{"compound": "Cu2MnAl-type Ti2FeGa", "method": "r²SCAN", "net spin moment [μB per atom]": 0.20}
{"compound": "MgCd4S5", "space_group": "I-4", "system": "free carriers (electrons)", "method": "HSE06 + SOC", "S (300 K, doping 1e+18 cm⁻³) [uV/K]": -290, "S (300 K, doping 1e+19 cm⁻³) [uV/K]": -118, "S (300 K, doping 1e+20 cm⁻³) [uV/K]": -31}
{"compound": "SrY2Se4", "space_group": "P2/m", "method": "WC", "remark": "doubtful: it includes the strain energy of another functional's geometry", "ΔEf [eV/atom]": -1.95}
{"compound": "(210) Rh2Sn surface", "space_group": "Pnma", "system": "terminated by RhSn over Rh", "method": "r²SCAN", "work function φ [eV]": 4.66}
{"compound": "Na2HF", "space_group": "R-3m", "method": "r²SCAN", "E_above_hull [meV/atom]": 6, "cohesive energy (E_coh) [eV/atom]": 2.96, "ρ [g/cc]": 2.14}
{"compound": "TiNbVW", "space_group": "F-43m", "system": "-1.5% biaxial strain in the (001) plane", "method": "optB88-vdW", "volume per atom [Å³/atom]": 15.8}
{"compound": "Ti2Mn4Zn3C3", "space_group": "C2/c", "method": "r²SCAN", "electric field gradient Vzz at Ti [×10²¹ V/m²]": 1.90, "quadrupole asymmetry parameter for titanium": 0.19, "modulus of the titanium nuclear quadrupole coupling e²Qq/h [MHz]": 11.4, "highest zero-field quadrupole resonance frequency of the Ti nuclei [MHz]": 2.43}
{"compound": "Rb3CuCl5", "space_group": "Ibam", "method": "r²SCAN+rVV10", "net spin moment [μB per atom]": 0.11}
{"compound": "RaNiIO6", "space_group": "P312", "method": "r²SCAN", "volume per atom [Å³/atom]": 15.2}
{"compound": "Cs2Hg3I8", "space_group": "Cm", "method": "r²SCAN+rVV10", "hole mass 5° off the bc-plane normal [m_0]": 0.64, "hole effective mass at 5 degrees from the crystallographic c direction [m_0]": 2.0, "b-axis hole effective mass [m_0]": 2.9}
{"compound": "ScRuNiAl", "space_group": "F-43m", "method": "HSE06", "lowest zone-center optical phonon frequency (negative if imaginary) [cm^-1]": 205.4}
{"compound": "Ca2ZrTiSi2O10", "space_group": "P-1", "system": "Nb_Ti", "method": "r²SCAN with HSE06 band edges", "remark": "further charges may be stable", "emission FWHM at 300 K for hole capture in charge state 0 [eV]": 0.72}
{"compound": "Sr2NbO3N", "space_group": "Cmcm", "system": "free holes", "method": "r²SCAN + SOC", "remark": "The undoped crystal's own electrons and holes change the coefficient by 10 μV/K or more up to 10¹⁸ per cm³ at 900 K, and the second set's often at heavier doping and lower temperature too. Those values hang on the gap, and on giving electrons and holes the same relaxation time. r2SCAN usually makes a gap too narrow. HSE06 gives these bands a gap of 1.52 eV", "S (600 K, doping 1e+18 cm⁻³) [uV/K]": 586, "S (600 K, doping 1e+19 cm⁻³) [uV/K]": 388, "S (600 K, doping 1e+20 cm⁻³) [uV/K]": 192, "S (600 K, doping 1e+21 cm⁻³) [uV/K]": 41}
{"compound": "BiCu2Se3", "space_group": "C2/m", "method": "r²SCAN+rVV10", "shortest Cu–Se distance [Å]": 2.41, "shortest Bi–Se distance [Å]": 2.81}
{"compound": "MnPt2Sn", "space_group": "Fm-3m", "method": "MS2", "net spin moment [μB per atom]": 1.07}
{"compound": "silicon(IV) oxide (SiO2)", "space_group": "P213", "method": "r²SCAN shifted to the HSE06 gap", "zero-frequency electronic refractive index": 1.45, "high-frequency relative permittivity": 2.11, "n at 589 nm": 1.46, "Abbe number Vd": 91, "lowest photon energy with direct absorption coefficient α_dir ≥ 1 μm⁻¹ [eV]": 9.04, "theoretical absorption onset relative to the band gap [eV]": 1.46, "expt.": "SiO2 (quartz, P3121): refractive index 1.55 (average index); SiO2 (α-quartz, P3121): electronic permittivity 2.4"}
{"compound": "AgAu3Ga2", "space_group": "C2/c", "method": "r²SCAN", "ΔEf [eV/atom]": -0.10}
{"compound": "Ca9O2F14", "space_group": "P-3", "method": "r²SCAN", "remark": "without LO-TO splitting", "highest Γ-point phonon frequency [cm^-1]": 535}
{"compound": "GaTeF", "space_group": "Pnnm", "system": "at 300 K", "method": "r²SCAN+rVV10", "Λ_median of heat-carrying phonons [nm]": 18, "median heat-carrier speed [km s⁻¹]": 1.6, "thermal-conductivity-weighted median phonon lifetime [ps]": 10}
{"compound": "PrFeO3 perovskite", "method": "r²SCAN+U", "K0 [GPa]": 180}
{"compound": "P42/mnm MoO2(100) on Cmc21 Zn2PN3(100)", "method": "r²SCAN+rVV10", "shortest interatomic distance across the interface [Å]": 1.99, "interface dipole (ID) [eV]": 1.52}
{"compound": "Bi2ZrO5", "space_group": "Cmc21", "method": "DD-RSH-CAM", "theoretical lowest direct bandgap [eV]": 4.642}
{"compound": "chalcopyrite-type zinc tin antimonide", "system": "V_Zn, in the growth that favours it most", "method": "r²SCAN+rVV10 with HSE06 band edges", "remark": "further charges may be stable", "formation energy ΔEf with the Fermi level at the center of the bandgap [eV]": 0.97}
{"compound": "ε-Mg23Al30", "method": "r²SCAN", "PDOS(EF) of aluminum 3p orbitals per eV per atom of Al": 0.33}